Simulation summary

| compound | space group | system | theory | remark | result |
|---|---|---|---|---|---|
| NiZrO3 | R-3 | (10-10) plane strained biaxially by +1.5% | TASK | - | largest spin moment on one atom 1.710 μB |
| MgS(100) [Fm-3m]/YScO3(100) [Pnma] interface | - | - | r²SCAN+rVV10 | - | work of separation 0.866 J/m²; shortest distance across 1.99 Å; interface dipole 0.462 eV |
| tetragonal arsenic(V) oxide | - | - | r2SCAN | - | Fröhlich coupling α of the electrons 1.62; binding of the electrons' large polaron 123.1 meV; mass of the electrons' large polaron 0.538 mₑ; electronic permittivity behind the polarons 3.37 |
| ScGaAl6 | Cmmm | - | r2SCAN | - | absorption of a small sphere in water (400 to 700 nm) 6.2 μm²/μm³; absorption of a small sphere in water (700 to 1350 nm) 2.4 μm²/μm³ |
| YOF | P21/c | electrons | HSE06 with spin–orbit coupling | - | highest power factor over relaxation time (300 K) 3.0 ×10¹⁰ W/(m K² s); highest power factor over relaxation time (600 K) 8.5 ×10¹⁰ W/(m K² s); highest power factor over relaxation time (900 K) 16 ×10¹⁰ W/(m K² s) |
| Ba5SiAt4 | I4/m | - | r²SCAN+rVV10 | - | mean interband ε2 from 800 to 2500 nm 3.6 |
| YNi3Cu2 | P6/mmm | - | r2SCAN | - | width of hyperbolic range 0.00 eV; mean interband ε2 from 800 to 2500 nm 51 |
| PtAg2Au5 | Pbam | - | r2SCAN | - | reflectance (450 nm) 53 %; reflectance (550 nm) 59 %; reflectance (633 nm) 66 %; reflectance (650 nm) 67 % |
| barium pentatitanate | P21/c | V_O, atomic position 4e: 0.48, 0.24, 0.24 | r²SCAN with HSE06 band edges | further charges may be stable | unpaired electrons (charge +2) 0.00; unpaired electrons (charge +1) 1 |
| Sr2NdTaO6 | P21/c | Li_Sr, growth conditions giving the lowest defect formation energy | r²SCAN with HSE06 band edges | - | formation energy with Fermi level in mid gap 0.51 eV |
| CsGaBiH | P3m1 | - | r²SCAN+rVV10 | - | distance to the next valence band 0.00 eV |
| CaIn2As2 | P63/mmc | - | HSE06 | - | computed band gap 0.56 eV |
| Cd2OSe | Fdd2 | - | r2SCAN | - | density 6.158 g/cm³; mean distance to the nearest neighbour 2.320 Å; lattice constant a 7.932 Å; lattice constant b 7.934 Å; lattice constant c 10.96 Å; mean distance from the Cd site to its 2 nearest neighbours 2.209 Å |
| LaAu2(SO4)4 | C2/m | - | r2SCAN | - | volume 14.9 Å³/atom |
| GeSiS3 | P21/c | valence-band holes | HSE06 with spin–orbit coupling | - | Seebeck coefficient at 900 K (doping 1e+18 per cm³) 749 μV/K; Seebeck coefficient at 900 K (doping 1e+19 per cm³) 550 μV/K; Seebeck coefficient at 900 K (doping 1e+20 per cm³) 352 μV/K; Seebeck coefficient at 900 K (doping 1e+21 per cm³) 151 μV/K |
| RuAl2 | I4/mmm | at a temperature of 600 K | r2SCAN | - | lattice thermal conductivity (a) 11 W/(m K); lattice thermal conductivity (b) 11 W/(m K); lattice thermal conductivity (c) 11 W/(m K) |
| Pr2Nb2O7Cl2 | C2/m | - | HSE06 | 4f levels left out | computed band gap 4.01 eV |
| AgInSiSe4 | I-4 | - | r²SCAN+rVV10 | without LO-TO splitting | top optical phonon 415 cm-1 |
| potassium trivanadate | P21/m | at a temperature of 300 K | r2SCAN | - | lattice thermal conductivity (a) 2.6 W/(m K); lattice thermal conductivity (b) 1.7 W/(m K); lattice thermal conductivity (c) 0.81 W/(m K) |
| CaPdAs | P-6m2 | - | r2SCAN | - | colour CIELAB (L*) 66; colour CIELAB (a*) 0.00; colour CIELAB (b*) -8; colour CIELAB (C*) 8 |
| CaMnAs2O7 | P21/c | - | r²SCAN+U | - | elastic constant (C11) 141 GPa; elastic constant (C12) 67.0 GPa; elastic constant (C13) 42.9 GPa; elastic constant (C22) 120 GPa; elastic constant (C23) 34.7 GPa; elastic constant (C33) 101 GPa |
| Cd8Te7Se | F-43m | - | r²SCAN with spin–orbit coupling | - | r2SCAN gap with the coupling 0.77 eV |
| LaCo3 | Pmmn | - | r²SCAN with spin–orbit coupling | - | orbital moments (spins along b, La) 0.000 μB |
| SrPt4Ge2 | P42/mnm | - | r2SCAN | - | colour CIELAB (L*) 81; colour CIELAB (a*) -2; colour CIELAB (b*) 7; colour CIELAB (C*) 7 |
| Hf5Zn | P4/mmm | - | PBEsol | - | computed band gap 0.00 eV |
| K6Co3Br14 | P3 | - | r²SCAN+U+rVV10 | - | nearest neighbours (Co–Br) 2.39 Å; nearest neighbours (K–Br) 3.21 Å |
| CrNb14N15 | P-62m | double counting: following, bands: pbesol, kelvin: 600 | PBEsol+DMFT at 600 K, paramagnetic | - | paramagnet's gap by DMFT 0.0 eV; mass enhancement by DMFT 2.03; electronic heat capacity coefficient γ by DMFT, per formula unit 61.8 mJ/(mol K²); lasting local moment by DMFT 1.68 μB; instantaneous local moment by DMFT 2.47 μB |
| C17H17ClN2O3 | P-1 | V_N, 2i site at (0.46, 0.76, 0.42), in equilibrium with the host's decomposition products | r²SCAN+rVV10 with HSE06 band edges | - | formation energy with Fermi level in mid gap 1.90 eV |
| K2(OH)Br | P21/m | - | r2SCAN | - | energy above hull 3 meV/atom; cohesive energy 3.30 eV/atom; density 2.54 g/cm³ |
| Bi3SbSe6 | P21/m | - | r²SCAN+rVV10 | - | electrons per atom (filled shells, Se 4p) 4.5; band centre from the valence band top (filled shells, Se 4p) -2.24 eV |
| Th3Pd4 | R-3 | - | r2SCAN | - | shear modulus 19.7 GPa; Young's modulus 55.7 GPa; Poisson ratio 0.42; density 11.7 g/cm³; hydrostatic bulk modulus 109 GPa; universal anisotropy index 0.30 |
| 1L-YOI/1L-BiOI | - | - | r²SCAN+rVV10 with HSE06 band edges | this method failed a lab check: barrier for holes | hole barrier from the lower sheet into the upper 0.0575 eV |